Calculated properties

At the r2SCAN meta-GGA level, Y5Co2Ga (I4/mcm) shows an energy above hull (E_hull) of 35 meV per atom, a cohesive energy of 4.34 eV per atom, an electronic density of states at the Fermi level N(EF) of 0.58 per eV per atom, a bare Sommerfeld coefficient of 10.88 mJ/(mol K²) and a crystal density of 5.43 g/cm^3.